Simulation summary

rev-vdW-DF2 run on beta-gold monoselenide (C2/m) finished: unit cell volume = 186.5 Å³, number of atoms in the cell = 8
r2SCAN+rVV10 run on BaMg2P2 (P-3m1) finished: unit cell volume (Z = 1) = 124.5 Å³, volume per atom = 24.90 Å³
DFT (PBE) run on InGaZnO4 (indium gallium zinc oxide) (R3m) finished: cell volume V (hexagonal axes) = 258.6 Å³, number of atoms in the cell = 21, volume per atom = 12.32 Å³
r2SCAN meta-GGA run on V12Zn3Al (Pmmm) finished: unit cell volume (16 atoms) = 221.0 Å³
PET-OMat-S+D3(BJ) (machine-learned potential) run on Kr (krypton) (Im-3m) finished: unit cell volume = 104.4 Å³, number of atoms in the cell = 2
DFT (PBEsol) run on LiBSe2 (I-42d) finished: conventional cell volume = 278.3 Å³, number of formula units Z = 4
DFT (PBEsol) run on WNbCr2C3 (Cm) finished: unit cell volume = 142.7 Å³, number of atoms in the cell = 14, volume per atom = 10.19 Å³
rev-vdW-DF2 run on AlB3P4 (Pmm2) finished: cell volume = 276.8 Å³, number of formula units Z = 2